Computed values

With r²SCAN, we obtain for zinc-blende GaP (F-43m) a cell volume (Z = 4) of 164.5 Å³ and a volume per atom of 20.56 Å³.
Calculations on NiGaV₃Se₈ (#160) with r²SCAN yield a volume of the unit cell (hexagonal axes, Z = 3) of 810.0 Å³ and a volume per atom of 20.77 Å³.
Calculations on SrLaAgIn (#216) with PBEsol yield a volume of the conventional unit cell of 464.6 Å³ and a number of atoms in the cell of 16.
Calculations on Ag₂ZnSiS₄ (#82) with r²SCANh yield a cell volume V of 332.5 Å³ and a number of formula units Z of 2.
Calculations on LaAu (#62) with r²SCAN+rVV10 yield a unit-cell volume of 217.0 Å³, a number of formula units Z of 4 and a volume per atom of 27.12 Å³.
Calculations on Ti2Zr2BiSb (Cmcm) with PET-OMat-S (machine-learned potential) yield a unit cell volume of 527.8 Å³, a number of atoms in the cell of 24 and a volume per atom of 21.99 Å³.
Calculations on CaAg4Sb2 (R-3m) with r²SCAN yield a volume of the conventional unit cell (hexagonal axes) of 469.6 Å³ and a number of formula units Z of 3.
With PBE, we obtain for La₂VGe₆ (#12) a unit cell volume (Z = 4) of 779.4 Å³ and a volume per atom of 21.65 Å³.
With optB86b-vdW, we obtain for RuPtPdNi (#47) a unit-cell volume (4 atoms) of 54.67 Å³.
With PBE, we obtain for zinc-blende CdS (#216) a unit cell volume (Z = 4) of 212.3 Å³.
With PET-OMAD-S (machine-learned potential), we obtain for GaAl₂P₂As (#156) a cell volume V of 126.9 Å³, a number of atoms in the cell of 6 and a volume per atom of 21.15 Å³.
Calculations on Ti2Nb4Cd4Al2C3 (P-3m1) with r²SCAN+rVV10 yield a unit cell volume (15 atoms) of 234.9 Å³.